DFT results

* Eu₂ZnCoO₂S₂ (space group P3m1): r2SCAN E_above_hull 16 meV per atom, cohesive energy per atom 4.77 eV/atom, electronic DOS g(E_F) 0.41 per eV per atom, Sommerfeld parameter γ from the bare DOS at E_F 7.76 mJ/(mol K²), density 6.13 g/cm³
* LaRhC₂ (space group P4₁): r2SCAN E_above_hull 0.0 meV per atom, cohesive energy per atom 6.60 eV/atom, electronic DOS g(E_F) 0.06 per eV per atom, Sommerfeld parameter γ from the bare DOS at E_F 0.60 mJ/(mol K²), density 7.27 g/cm³
* Ni₆Pt₅Ga (space group Immm): r2SCAN E_above_hull 36 meV per atom, cohesive energy per atom 5.12 eV/atom, electronic DOS g(E_F) 1.07 per eV per atom, Sommerfeld parameter γ from the bare DOS at E_F 30.4 mJ/(mol K²), density 14.94 g/cm³, formation energy with SOC -0.187 eV/atom
* SrGa₆ (space group P4/mmm): r2SCAN E_above_hull 43 meV per atom, cohesive energy per atom 2.99 eV/atom, electronic DOS g(E_F) 0.30 per eV per atom, Sommerfeld parameter γ from the bare DOS at E_F 4.90 mJ/(mol K²), density 5.75 g/cm³
* La3Au8Ge3 (space group C2/m): r2SCAN E_above_hull 38 meV per atom, cohesive energy per atom 4.28 eV/atom, electronic DOS g(E_F) 0.37 per eV per atom, Sommerfeld parameter γ from the bare DOS at E_F 12.3 mJ/(mol K²), density 12.3 g/cm³, formation energy with SOC -0.668 eV/atom
* La5Co2Au2 (space group P-1): r2SCAN E_above_hull 93 meV per atom, cohesive energy per atom 4.34 eV/atom, electronic DOS g(E_F) 0.76 per eV per atom, Sommerfeld parameter γ from the bare DOS at E_F 16.11 mJ/(mol K²), density 8.40 g/cm³, formation energy with SOC -0.361 eV/atom
* Y2Zn2Al3 (space group Cmcm): r2SCAN E_above_hull 51 meV per atom, cohesive energy per atom 3.60 eV/atom, electronic DOS g(E_F) 0.32 per eV per atom, Sommerfeld parameter γ from the bare DOS at E_F 5.32 mJ/(mol K²), density 4.56 g/cm³
* TaS₅ (space group P2₁/m): r²SCAN+rVV10 E_above_hull 101 meV per atom, cohesive energy per atom 4.50 eV/atom, electronic DOS g(E_F) 0.27 per eV per atom, Sommerfeld parameter γ from the bare DOS at E_F 3.84 mJ/(mol K²), density 4.41 g/cm³, formation energy with SOC -0.538 eV/atom
* Y₃IrPtAgIn₃ (space group P6̄): r2SCAN E_above_hull 0.0 meV per atom, cohesive energy per atom 4.74 eV/atom, electronic DOS g(E_F) 0.62 per eV per atom, Sommerfeld parameter γ from the bare DOS at E_F 13.05 mJ/(mol K²), density 9.32 g/cm³, formation energy with SOC -0.818 eV/atom
* V₂MnGa (space group Immm): r2SCAN E_above_hull 41 meV per atom, cohesive energy per atom 4.11 eV/atom, electronic DOS g(E_F) 0.89 per eV per atom, Sommerfeld parameter γ from the bare DOS at E_F 8.40 mJ/(mol K²), density 6.84 g/cm³
* MgZr₃N (space group C2/m): r2SCAN E_above_hull 64 meV per atom, cohesive energy per atom 5.49 eV/atom, electronic DOS g(E_F) 0.57 per eV per atom, Sommerfeld parameter γ from the bare DOS at E_F 6.75 mJ/(mol K²), density 5.55 g/cm³
* LaYNiPt (space group Amm2): r2SCAN E_above_hull 26 meV per atom, cohesive energy per atom 5.40 eV/atom, electronic DOS g(E_F) 0.73 per eV per atom, Sommerfeld parameter γ from the bare DOS at E_F 6.84 mJ/(mol K²), density 8.85 g/cm³, formation energy with SOC -0.788 eV/atom
* Sr₂RuTaO₆ (space group C2/m): r2SCAN E_above_hull 15 meV per atom, cohesive energy per atom 6.24 eV/atom, electronic DOS g(E_F) 0.27 per eV per atom, Sommerfeld parameter γ from the bare DOS at E_F 6.4 mJ/(mol K²), density 7.30 g/cm³, formation energy with SOC -2.752 eV/atom
* VW4Ir5 (space group P4/mmm): r2SCAN E_above_hull 18 meV per atom, cohesive energy per atom 7.56 eV/atom, electronic DOS g(E_F) 0.48 per eV per atom, Sommerfeld parameter γ from the bare DOS at E_F 11.4 mJ/(mol K²), density 19.81 g/cm³, formation energy with SOC -0.337 eV/atom
* ZrNiAl₃ (space group P2₁/m): r2SCAN E_above_hull 66 meV per atom, cohesive energy per atom 4.81 eV/atom, electronic DOS g(E_F) 0.44 per eV per atom, Sommerfeld parameter γ from the bare DOS at E_F 5.15 mJ/(mol K²), density 4.85 g/cm³
* Cu₂Al₃ (space group R3̄m): r2SCAN E_above_hull 122 meV per atom, cohesive energy per atom 3.81 eV/atom, electronic DOS g(E_F) 0.30 per eV per atom, Sommerfeld parameter γ from the bare DOS at E_F 3.55 mJ/(mol K²), density 4.97 g/cm³
* Ba₂Au₁₇ (space group R3̄m): r2SCAN E_above_hull 0.0 meV per atom, cohesive energy per atom 3.59 eV/atom, electronic DOS g(E_F) 0.18 per eV per atom, Sommerfeld parameter γ from the bare DOS at E_F 8.2 mJ/(mol K²), density 15.52 g/cm³, formation energy with SOC -0.309 eV/atom
* MnAuI6 (space group C2/m): r²SCAN+U+rVV10 E_above_hull 93 meV per atom, electronic DOS g(E_F) 0.47 per eV per atom, Sommerfeld parameter γ from the bare DOS at E_F 8.88 mJ/(mol K²), density 5.53 g/cm³, formation energy with SOC -0.249 eV/atom
* Ba2RhPt3Ge4 (space group P-4m2): r2SCAN E_above_hull 59 meV per atom, cohesive energy per atom 4.99 eV/atom, electronic DOS g(E_F) 0.57 per eV per atom, Sommerfeld parameter γ from the bare DOS at E_F 13.4 mJ/(mol K²), density 10.05 g/cm³, formation energy with SOC -0.771 eV/atom
* YPt₅Al₂ (space group I4/mmm): r2SCAN E_above_hull 0.0 meV per atom, cohesive energy per atom 6.10 eV/atom, electronic DOS g(E_F) 0.20 per eV per atom, Sommerfeld parameter γ from the bare DOS at E_F 3.68 mJ/(mol K²), density 14.7 g/cm³, formation energy with SOC -1.098 eV/atom
* NbTcSi (space group P6̄2m): r2SCAN E_above_hull 0.0 meV per atom, cohesive energy per atom 6.47 eV/atom, electronic DOS g(E_F) 0.79 per eV per atom, Sommerfeld parameter γ from the bare DOS at E_F 5.58 mJ/(mol K²), density 8.22 g/cm³
* SrCaAs2 (space group P-62m): r²SCAN+rVV10 E_above_hull 40 meV per atom, cohesive energy per atom 3.83 eV/atom, electronic DOS g(E_F) 0.02 per eV per atom, Sommerfeld parameter γ from the bare DOS at E_F 0.20 mJ/(mol K²), density 4.06 g/cm³
* YAuAl₂ (space group Cmcm): r2SCAN E_above_hull 16 meV per atom, cohesive energy per atom 4.41 eV/atom, electronic DOS g(E_F) 0.26 per eV per atom, Sommerfeld parameter γ from the bare DOS at E_F 2.44 mJ/(mol K²), density 7.31 g/cm³, formation energy with SOC -0.755 eV/atom
* Mn5FeRh6 (space group Immm): r2SCAN E_above_hull 0.0 meV per atom, cohesive energy per atom 4.86 eV/atom, electronic DOS g(E_F) 0.50 per eV per atom, Sommerfeld parameter γ from the bare DOS at E_F 14.0 mJ/(mol K²), density 9.43 g/cm³